DFT results

rock-salt strontium monoxide in Fm-3m, #225 by GGA-PBE → formation energy -2.7 eV/atom; vs measured: formation enthalpy = -592 kJ/mol (298 K)
Bi1 Rh1 Y1 in F-43m, #216 by r²SCAN+rVV10 → formation energy -0.8 eV/atom
Ir1 La1 Pt1 Si1 in Cmcm, #63 by r²SCAN → formation energy -1.3 eV/atom
K1 Mg1 P1 in P-6m2, #187 by r²SCAN → formation energy -0.6 eV/atom
F1 I1 Lu2 O2 in Cmcm, #63 by HSEsol → formation energy -3.3 eV/atom
Be1 Ca1 Cu1 Si2 in I-4m2, #119 by r²SCAN+rVV10 → formation energy -0.4 eV/atom
As1 Ca2 La1 O6 in Cmc2$_1$, #36 by r²SCAN → formation energy -2.9 eV/atom
BeWO4 in I41/amd by r²SCAN → formation energy -2.4 eV/atom